Calculated properties

Calculations on Mg3NSb (space group Pm-3m) with r2SCAN meta-GGA yield a conventional cell volume of 81.71 Å³ and a number of atoms in the cell of 5.

Calculations on MgNb2O6 (space group Amm2, orthorhombic) with HISS yield a conventional cell volume of 304.7 Å³, a number of formula units Z of 2 and a volume per atom of 16.93 Å³.

Calculations on PbNbO3 (space group Pm-3m, cubic) with DFT (PBEsol) yield a conventional cell volume of 65.52 Å³ and a number of formula units Z of 1.

With PET-OMAD-S (machine-learned potential), we obtain for YSc4InN6 (space group P3m1, trigonal) a conventional cell volume of 142.6 Å³ and a number of atoms in the cell of 12.

Calculations on Mg2ScWS6 (space group R3) with HSE06 hybrid DFT yield a conventional cell volume (hexagonal axes, 30 atoms) of 589.4 Å³.

Calculations on wurtzite CdTe (space group P63mc, hexagonal) with DFT-LDA yield a conventional cell volume (4 atoms) of 132.5 Å³.

With DFT (PBEsol), we obtain for Ta4Re3Ir (space group Pmmm, orthorhombic) a conventional cell volume (Z = 1) of 127.4 Å³.

Calculations on ReSTe (space group F-43m, cubic) with DFT (PBEsol) yield a conventional cell volume of 1003 Å³ and a number of atoms in the cell of 48.

Calculations on Y2PdMn3Ga4 (space group P-4m2, tetragonal) with r²SCAN+rVV10 yield a conventional cell volume (Z = 1) of 183.8 Å³.

With r2SCAN meta-GGA, we obtain for ZrBe5 (space group P6/mmm, hexagonal) a conventional cell volume (6 atoms) of 62.40 Å³.

Calculations on LiInGe2O6 (space group R3, rhombohedral) with r2SCAN meta-GGA yield a conventional cell volume (hexagonal axes, Z = 3) of 292.8 Å³ and a volume per atom of 9.758 Å³.

Calculations on KLiPt3Zn2Al3 (space group P4/nmm, tetragonal) with r²SCAN+rVV10 yield a conventional cell volume of 357.2 Å³ and a number of atoms in the cell of 20.

Calculations on ZnHgSe2 (space group Cm, monoclinic) with PET-OMat-S+D3(BJ) (machine-learned potential) yield a conventional cell volume of 414.7 Å³ and a number of atoms in the cell of 16.

Calculations on wurtzite ZnSe (space group P63mc, hexagonal) with r2SCAN meta-GGA yield a conventional cell volume of 91.03 Å³ and a number of atoms in the cell of 4.

Calculations on AgAsO3 (space group Fd-3m, cubic) with r2SCAN meta-GGA yield a conventional cell volume of 904.0 Å³ and a number of atoms in the cell of 80.

Calculations on P (space group R-3m, rhombohedral) with rev-vdW-DF2 yield a conventional cell volume (hexagonal axes, 12 atoms) of 216.9 Å³.

Calculations on CdHfSi2O7 (space group C2, monoclinic) with r2SCAN meta-GGA yield a conventional cell volume of 268.2 Å³ and a number of formula units Z of 2.

Calculations on CaMgCu2Sb2 (space group P-3m1, trigonal) with DFT-LDA yield a conventional cell volume of 117.9 Å³, a number of formula units Z of 1 and a volume per atom of 19.65 Å³.

Calculations on La3CuAl3Si2 (space group P-62m, hexagonal) with r2SCAN meta-GGA yield a conventional cell volume of 198.8 Å³, a number of atoms in the cell of 9 and a volume per atom of 22.09 Å³.

Calculations on In7VAs8S32 (space group I-4, tetragonal) with r²SCAN+rVV10 yield a conventional cell volume (Z = 2) of 2412 Å³ and a volume per atom of 25.13 Å³.

Calculations on Rb2CeTe3O12 (space group R-3m) with r2SCAN meta-GGA yield a conventional cell volume (hexagonal axes, Z = 3) of 876.4 Å³.

With vdW-DF-cx, we obtain for Zn2Al (space group Cmmm, orthorhombic) a conventional cell volume of 182.1 Å³ and a number of atoms in the cell of 12.

Calculations on WAs (space group I41md) with rMS-RPBEl yield a conventional cell volume (8 atoms) of 128.9 Å³ and a volume per atom of 16.11 Å³.

Calculations on MgGaAlSeS2Te (space group P1) with vdW-DF3-opt2 yield a conventional cell volume (Z = 1) of 176.5 Å³.

Calculations on Pt7AlSi2 (space group I4/mmm, tetragonal) with r2SCAN meta-GGA yield a conventional cell volume of 303.4 Å³ and a number of formula units Z of 2.

Calculations on Zr2CN (space group C2/c, monoclinic) with SevenNet-l3i5 (machine-learned potential) yield a conventional cell volume of 408.2 Å³ and a number of formula units Z of 8.

Calculations on BaSrPb4As4 (space group P2/m) with r²SCAN+rVV10 yield a conventional cell volume of 308.0 Å³, a number of atoms in the cell of 10 and a volume per atom of 30.80 Å³.

With r2SCAN meta-GGA, we obtain for CsNb6W3Si18N36 (space group P-6m2, hexagonal) a conventional cell volume (64 atoms) of 873.6 Å³.

Calculations on Ag2TlPBr6 (space group R-3, rhombohedral) with r2SCAN meta-GGA yield a conventional cell volume (hexagonal axes, 30 atoms) of 948.3 Å³.

With rev-vdW-DF2, we obtain for HfClI3 (space group P63mc, hexagonal) a conventional cell volume of 434.5 Å³ and a number of atoms in the cell of 10.

Calculations on MgAl2H8 (space group P-3m1, trigonal) with r²SCAN+D3(BJ) yield a conventional cell volume (Z = 1) of 133.2 Å³.

Calculations on GdRbS2 (space group R-3m, rhombohedral) with DFT (PBEsol) yield a conventional cell volume (hexagonal axes, 12 atoms) of 324.1 Å³.